According to r2SCAN+rVV10, RaUO4 (P-1, #2) has a unit-cell volume of 236.3 Å³ and a number of formula units Z of 2. According to PET-OMat-S (machine-learned potential), pyrite ferrous disulfide has a conventional cell volume of 156.4 Å³ and a number of atoms in the cell of 12.